r²SCAN+D3(BJ)-ATM gives the neutral Zn vacancy (V$_{\mathrm{Zn}}$) in Nb$_{4}$Ru$_{5}$Zn (P4/mmm, tetragonal) (40-atom cell, from the pure elements) a formation energy of 1.92 eV. r2SCAN predicts that the neutral Ca vacancy (Vac$_{\mathrm{Ca}}$) in Ca$_{2}$TiVO$_{6}$ (C2/m, monoclinic) (40-atom cell, from the pure elements) has a formation energy of 5.62 eV. PBEsol predicts that a neutral S-on-Sn antisite in a sheet of HfSnSSe3 (24-atom cell, from the pure elements) has a formation energy of 1.85 eV. r2SCAN gives a neutral Fe vacancy in Zr6FeSb2 (P-62m) (Fe-rich) a formation energy of 0.95 eV. r2SCAN predicts that the neutral S vacancy (V$_{\mathrm{S}}$) in chalcostibite CuSbS$_{2}$ (S-rich) has a formation energy of 1.92 eV. r2SCAN predicts that the neutral Sc vacancy (V$_{\mathrm{Sc}}$) in Sc$_{3}$SnB (Pm$\bar{3}$m, cubic) (Sc-rich) has a formation energy of 4.06 eV. r2SCAN gives neutral antisite Ga on the S sublattice (Ga$_{\mathrm{S}}$) in BaCu$_{2}$GaS$_{4}$ (I$\bar{4}$2m, tetragonal) (32-atom cell, from the pure elements) a formation energy of 1.88 eV. r2SCAN predicts that a neutral F interstitial (F$_{\mathrm{i}}$) in ScF$_{3}$ (R$\bar{3}$c, rhombohedral) (32-atom cell, Sc-rich) (remark: doubtful: it includes the strain energy of another functional's geometry) has a formation energy of 6.34 eV. r²SCAN+SOC gives the neutral S vacancy (V$_{\mathrm{S}}$) (site 2 of 3) in Y$_{6}$BS$_{5}$ (C2/m, monoclinic) (36-atom cell, from the pure elements) (remark: doubtful: it includes the strain energy of another functional's geometry) a formation energy of 4.95 eV. HSE06 gives the neutral O vacancy (V$_{\mathrm{O}}$) (site 2 of 9) in YZr$_{4}$O$_{9}$ (P1, triclinic) (28-atom cell, from the pure elements) (remark: doubtful: it includes the strain energy of another functional's geometry) a formation energy of 5.07 eV. r2SCAN predicts that neutral antisite Hg on the Sn sublattice (Hg$_{\mathrm{Sn}}$) in HgSnS (P$\bar{1}$, triclinic) (36-atom cell, from the pure elements) (remark: doubtful: it includes the strain energy of another functional's geometry) has a formation energy of 0.46 eV. vdW-DF3-opt2 predicts that the neutral Ge vacancy (V$_{\mathrm{Ge}}$) (next to 3 Si and 1 Sn) in SnGe$_{3}$Si (Cm, monoclinic) (30-atom cell, from the pure elements) (remark: doubtful: it includes the strain energy of another functional's geometry) has a formation energy of 1.03 eV. PBEsol gives neutral antisite Al on the In sublattice (Al$_{\mathrm{In}}$) in In$_{2}$GaAlN$_{4}$ (P$\bar{4}$2m, tetragonal) (32-atom cell, from the pure elements) a formation energy of -2.79 eV. PBEsol gives a neutral Te interstitial (Te$_{\mathrm{i}}$) in AuAsTe$_{4}$ (C2/m, monoclinic) (36-atom cell, from the pure elements) a formation energy of 2.02 eV. PBEsol gives neutral interstitial B (B$_{\mathrm{i}}$) in La$_{2}$Pd$_{2}$Au$_{3}$ (C2/m, monoclinic) (28-atom cell, from the pure elements) a formation energy of 1.49 eV. PET-OMAD-S (machine-learned potential) gives a neutral N vacancy (next to 4 W) in Ta2W3MoN6 (P3m1) (48-atom cell, from the pure elements) a formation energy of 1.24 eV.